* NpAcLiO₅ in C2/c: r²SCAN+U average atomic basin volume of lithium from Bader analysis 3.2 Å^3, average atomic basin volume of actinium from Bader analysis 23.1 Å^3, average atomic basin volume of neptunium from Bader analysis 13.9 Å^3, average atomic basin volume of oxygen from Bader analysis 16.3 Å^3
* TlMgCe in P6̄2m: r²SCAN average atomic basin volume of cerium from Bader analysis 25.6 Å^3, average atomic basin volume of magnesium from Bader analysis 10.3 Å^3, average atomic basin volume of thallium from Bader analysis 47.8 Å^3
* NpYNa₂Te₄ in P2/m: r²SCAN+rVV10 average atomic basin volume of sodium from Bader analysis 10.1 Å^3, average atomic basin volume of yttrium from Bader analysis 16.6 Å^3, average atomic basin volume of neptunium from Bader analysis 23.6 Å^3, average atomic basin volume of tellurium from Bader analysis 48.8 Å^3
* V₂CrLiO₇ in C2: r²SCAN+U average atomic basin volume of lithium from Bader analysis 3.6 Å^3, average atomic basin volume of chromium from Bader analysis 7.6 Å^3, average atomic basin volume of vanadium from Bader analysis 7.3 Å^3, average atomic basin volume of oxygen from Bader analysis 14.8 Å^3